Computed values

orthorhombic Na₃BeAlSi₂O₈ [#18], absolute temperature 600 K by DFT (r2SCAN) => lattice thermal conductivity along the a axis 2.8 W m-1 K-1, lattice thermal conductivity along the b axis 2.6 W m-1 K-1, c-axis lattice thermal conductivity 2.2 W m-1 K-1
BaSr2S3 [P-3m1], at 600 K by r²SCAN+rVV10 => lattice thermal conductivity along the a axis 2.8 W m-1 K-1, lattice thermal conductivity along the b axis 2.8 W m-1 K-1, c-axis lattice thermal conductivity 2.8 W m-1 K-1
CuNb2O6 [Pbcn], at 300 K by DFT (r2SCAN) => lattice thermal conductivity along the a axis 3.5 W m-1 K-1, lattice thermal conductivity along the b axis 5.5 W m-1 K-1, c-axis lattice thermal conductivity 5.0 W m-1 K-1
monoclinic Li₂MnSnS₄ [#7], absolute temperature 300 K by DFT (r2SCAN) => lattice thermal conductivity 6.8 W m-1 K-1, isotopically pure lattice thermal conductivity 6.9 W m-1 K-1, lattice contribution to the thermal conductivity with 100 nm grains 3.5 W m-1 K-1, lattice thermal diffusivity αL 4.1 mm²/s, isochoric volumetric heat capacity 1.66 MJ/(m³ K), Cv-weighted anharmonic phonon linewidth as % of frequency 1.3
Sr5Ga2N4 [Cmce], at 300 K by DFT (r2SCAN) => lattice thermal conductivity along the a axis 2.9 W m-1 K-1, lattice thermal conductivity along the b axis 3.1 W m-1 K-1, c-axis lattice thermal conductivity 1.8 W m-1 K-1
orthorhombic Ba₂ZnAs₂ [#36], absolute temperature 600 K by r²SCAN+rVV10 => lattice thermal conductivity 0.84 W m-1 K-1, isotopically pure lattice thermal conductivity 0.84 W m-1 K-1, lattice contribution to the thermal conductivity with 100 nm grains 0.72 W m-1 K-1, lattice thermal diffusivity αL 0.65 mm²/s, isochoric volumetric heat capacity 1.30 MJ/(m³ K), Cv-weighted anharmonic phonon linewidth as % of frequency 4.2
monoclinic Fe₃Si₂O₈ [#14], absolute temperature 600 K by r²SCAN+U => lattice thermal conductivity 3.7 W m-1 K-1, isotopically pure lattice thermal conductivity 3.7 W m-1 K-1, lattice contribution to the thermal conductivity with 100 nm grains 3.1 W m-1 K-1, lattice thermal diffusivity αL 1.1 mm²/s, isochoric volumetric heat capacity 3.35 MJ/(m³ K), Cv-weighted anharmonic phonon linewidth as % of frequency 3.8
monoclinic Sr₂CaPtO₆ [#14], absolute temperature 300 K by DFT (r2SCAN) => lattice thermal conductivity 2.5 W m-1 K-1, isotopically pure lattice thermal conductivity 2.5 W m-1 K-1, lattice contribution to the thermal conductivity with 100 nm grains 1.9 W m-1 K-1, lattice thermal diffusivity αL 1.0 mm²/s, isochoric volumetric heat capacity 2.45 MJ/(m³ K), Cv-weighted anharmonic phonon linewidth as % of frequency 3.0
MgNiGe2O6 [C2/c], at 600 K by r²SCAN+U => lattice thermal conductivity along the a axis 3.7 W m-1 K-1, lattice thermal conductivity along the b axis 3.1 W m-1 K-1, c-axis lattice thermal conductivity 4.9 W m-1 K-1
Mn2CrSe3S [Cm], at 600 K by DFT (r2SCAN) (remark: metallic, and in good metals electrons carry most of the heat; the lattice part leaves out scattering by electrons, so may be too high) => lattice thermal conductivity 1.0 W m-1 K-1, isotopically pure lattice thermal conductivity 1.1 W m-1 K-1, lattice contribution to the thermal conductivity with 100 nm grains 0.95 W m-1 K-1, lattice thermal diffusivity αL 0.51 mm²/s, isochoric volumetric heat capacity 2.06 MJ/(m³ K), Cv-weighted anharmonic phonon linewidth as % of frequency 6.5
monoclinic Li₂ZnGeO₄ [#7], absolute temperature 300 K by DFT (r2SCAN) => lattice thermal conductivity along the a axis 15 W m-1 K-1, lattice thermal conductivity along the b axis 13 W m-1 K-1, c-axis lattice thermal conductivity 13 W m-1 K-1
rhombohedral NaBa₃TaS₆ [#167], absolute temperature 600 K by r²SCAN+rVV10 => lattice thermal conductivity 0.95 W m-1 K-1, isotopically pure lattice thermal conductivity 0.95 W m-1 K-1, lattice contribution to the thermal conductivity with 100 nm grains 0.80 W m-1 K-1, lattice thermal diffusivity αL 0.61 mm²/s, isochoric volumetric heat capacity 1.56 MJ/(m³ K), Cv-weighted anharmonic phonon linewidth as % of frequency 6.9